[r²SCAN] melt-quenched amorphous Ti₆₀Zr₄₀ (remark: a learned potential made the glass; some cells are partly ordered; not converged): Seebeck coefficient at 300 K = 2.7 μV/K
[r²SCAN] glassy W₄₉Ni₃₀N₂₁ (remark: a learned potential made the glass; not converged): Seebeck coefficient at 300 K = -0.4 μV/K
[r²SCAN] melt-quenched amorphous Ta₄₀W₄₀Si₁₀C₁₀ (remark: a learned potential made the glass; not converged): Seebeck coefficient at 300 K = -1.4 μV/K
[r²SCAN] amorphous Zr68Nb22B10 (remark: a learned potential made the glass; not converged): Seebeck coefficient at 300 K = 2.4 μV/K